{"compound": "Fe7Co", "space_group": "R-3m", "method": "rSCAN", "net magnetization [μB/atom]": 2.53}
{"compound": "AuPd12Fe3", "space_group": "P4/mmm", "method": "r2SCAN", "net magnetization [μB/atom]": 0.88}
{"compound": "Ti2FeNiIr2Ga2", "space_group": "P-4m2", "method": "r2SCAN", "net magnetization [μB/atom]": 0.00}
{"compound": "Pt8Co", "space_group": "I4/mmm", "system": "(001) biaxial strain, ε = +1.5%", "method": "WC", "net magnetization [μB/atom]": 0.44}
{"compound": "Co4IrZr", "space_group": "F-43m", "system": "uniaxial [001] strain of +0.5%", "method": "HSE06", "net magnetization [μB/atom]": 1.41}
{"compound": "Cu3TeF8", "space_group": "C222", "system": "lattice fixed to that of Ag3TeF8", "method": "PBEsol", "net magnetization [μB/atom]": 0.08}
{"compound": "GaAgMn", "space_group": "P63/mmc", "system": "lattice fixed to that of MnCuGa", "method": "MS-PBEl", "net magnetization [μB/atom]": 1.06}
{"compound": "CuSrTeO6", "space_group": "P-31m", "method": "PBEsol", "net magnetization [μB/atom]": 0.06}
{"compound": "NbHf2C3", "space_group": "Pnma", "method": "r2SCAN", "net magnetization [μB/atom]": 0.00}
{"compound": "SnBeAg2Se4", "space_group": "I-42m", "method": "r2SCAN+rVV10", "net magnetization [μB/atom]": 0.00}
{"compound": "Pd6NiMo2", "space_group": "Fmmm", "method": "r2SCAN", "net magnetization [μB/atom]": 0.13}
{"compound": "Cr4MnZnS8", "space_group": "F-43m", "method": "r2SCAN", "net magnetization [μB/atom]": 0.50}
{"compound": "Ti2NpNa2S6", "space_group": "C2/m", "method": "r2SCAN", "net magnetization [μB/atom]": 0.45}
{"compound": "Ru7Pa4As6", "space_group": "Im-3m", "method": "r2SCAN", "net magnetization [μB/atom]": 0.00}
{"compound": "TiAl2", "space_group": "I41/amd", "method": "r2SCAN", "net magnetization [μB/atom]": 0.00}
{"compound": "orthorhombic perovskite OsNaO3", "method": "BLYP", "remark": "in its own antiferromagnetic order", "net magnetization [μB/atom]": 0.00}
{"compound": "IrRuEuGe2", "space_group": "F222", "method": "PBEsol", "net magnetization [μB/atom]": 1.36}
{"compound": "Zr9O2N4", "space_group": "C2/m", "method": "PBEsol", "net magnetization [μB/atom]": 0.00}
{"compound": "MnIr3", "space_group": "Pmm2", "method": "r2SCAN", "net magnetization [μB/atom]": 0.00}
{"compound": "MnNi5", "space_group": "P-62m", "method": "r2SCAN", "net magnetization [μB/atom]": 1.16}
{"compound": "Mg2ScSe3", "space_group": "C2/m", "method": "r2SCAN", "net magnetization [μB/atom]": 0.00}
{"compound": "NpAg2Rb3Br9", "space_group": "P-3m1", "method": "r2SCAN+rVV10", "net magnetization [μB/atom]": 0.00}
{"compound": "BaSm2Te4", "space_group": "Pnma", "method": "r2SCAN+rVV10", "remark": "4f moments left out", "net magnetization [μB/atom]": 0.00}
{"compound": "InGa3Se4", "space_group": "P63mc", "method": "r2SCAN", "net magnetization [μB/atom]": 0.00}
{"compound": "Zr2Y3Sb3", "space_group": "P63/mcm", "method": "PBEsol", "net magnetization [μB/atom]": 0.00}
{"compound": "RbAgSbCl6", "space_group": "P312", "method": "r2SCAN+rVV10", "net magnetization [μB/atom]": 0.00}
{"compound": "Pb2Ti6O", "space_group": "P-3m1", "method": "r2SCAN", "net magnetization [μB/atom]": 0.00}
{"compound": "Pd3Ti2Mg", "space_group": "P4/mmm", "system": "lattice fixed to that of MgSc2Pd3", "method": "LDA+SOC", "net magnetization [μB/atom]": 0.01}
{"compound": "MoY3O6", "space_group": "Ia-3", "method": "HSE06", "net magnetization [μB/atom]": 0.00}
{"compound": "ReW2VO12", "space_group": "P-1", "method": "r2SCAN", "net magnetization [μB/atom]": 0.00}
{"compound": "Zr4Ni3S8", "space_group": "P3m1", "method": "r2SCAN", "net magnetization [μB/atom]": 0.00}
{"compound": "KHgCrF6", "space_group": "P-31c", "method": "r2SCAN+U", "net magnetization [μB/atom]": 0.00}